L12 ScAl₃ (#221); r2SCAN; width of the hyperbolic energy window: 0.00 eV; CIE 1976 a,b chroma: 3; lightness index L*: 83; a*: -3; yellowness (b*): 0.0; minimum principal-axis plasma energy ħω_p,min: 5.91 eV
Ta₂Zn₃Al₁₄Ge (#139); r2SCAN; width of the hyperbolic energy window: 0.00 eV; CIE 1976 a,b chroma: 2; lightness index L*: 88; a*: 0.00; yellowness (b*): 2; minimum principal-axis plasma energy ħω_p,min: 1.26 eV